DFT results

Calculations on monoclinic NiZn2SeO6 in C2/c with r2SCAN+U yield an isochoric heat capacity (50 K) of 24 J/(mol K), an isochoric heat capacity (100 K) of 70 J/(mol K), an isochoric heat capacity (200 K) of 142 J/(mol K), an isochoric heat capacity (298 K) of 185 J/(mol K), an isochoric heat capacity (600 K) of 229 J/(mol K) and an isochoric heat capacity (1000 K) of 242 J/(mol K).

With PBEsol+DMFT, we obtain for hexagonal InNi4Au in P-6m2 an electronic heat capacity coefficient γ of 15.780 mJ/(mol K²).

With PBEsol+DMFT, we obtain for orthorhombic V4CN3 in Cmm2 (using the Ta4CN3 cell parameters) an electronic heat capacity coefficient γ of 24.312 mJ/(mol K²).

With PBEsol+DMFT, we obtain for a (001) surface slab of Au2Ni (~13 Å thick) an electronic heat capacity coefficient γ of 12.540 mJ/(mol K²).

With GGA-PBEsol, we obtain for cubic RuWTa2 in Fm-3m a lowest optical phonon at the zone centre (negative if imaginary) of 164.9 cm⁻¹, a mean linear thermal expansion coefficient at 300 K of 5.216 10⁻⁶/K, a mean Grüneisen parameter at 300 K of 1.723, a heat capacity at constant pressure at 300 K of 96.44 J/(mol K) and an entropy at 298.15 K of 131.96 J/(mol K).

With PBEsol+DMFT, we obtain for hexagonal InZn2Ni in P63/mmc (using the NiZn2Al cell parameters) an electronic heat capacity coefficient γ of 2.308 mJ/(mol K²).

Calculations on SrZnSb2 in Pnma with r2SCAN+rVV10 yield an energy above hull of 0.0 meV/atom, a cohesive energy of 3.00 eV/atom, a states at Fermi level of 0.05 per eV per atom, an unenhanced Sommerfeld coefficient of 0.44 mJ/(mol K²), a density of 5.97 g/cm³ and a formation energy with spin-orbit coupling of -0.690 eV/atom.

With PBEsol+DMFT, we obtain for SrIrNi in Imma an electronic heat capacity coefficient γ of 7.533 mJ/(mol K²).